- LaAl4 (space group I4/mmm): r2SCAN volume at 300 K 21.54 Å³/atom, density at 300 K 3.81 g/cm³, static bulk modulus 72 GPa, bulk modulus at 0 K 70 GPa, bulk modulus at 300 K 68 GPa, heat capacity at constant pressure at 300 K 117.5 J/(mol K); vs measured: density = 4.08 g/cm³ (tetragonal, X-ray density)
- Ti11Rh4Zn9 (space group Cmmm): r2SCAN energy above hull 47 meV/atom, cohesive energy 4.04 eV/atom, states at Fermi level 0.51 per eV per atom, unenhanced Sommerfeld coefficient 28.8 mJ/(mol K²), density 6.84 g/cm³
- Fe16SiC4 (space group C2/m): r2SCAN energy above hull 103 meV/atom, cohesive energy 5.18 eV/atom, states at Fermi level 0.51 per eV per atom, unenhanced Sommerfeld coefficient 25.2 mJ/(mol K²), density 7.47 g/cm³
- ScNbSi2 (space group P2/c): r2SCAN energy above hull 68 meV/atom, cohesive energy 5.69 eV/atom, states at Fermi level 0.38 per eV per atom, unenhanced Sommerfeld coefficient 3.60 mJ/(mol K²), density 4.93 g/cm³